DFT results

At the r2SCAN+rVV10 level, CaLa2MnO6 (R-3) shows a unit-cell volume (hexagonal axes) of 386.0 Å³ and a number of atoms in the cell of 30.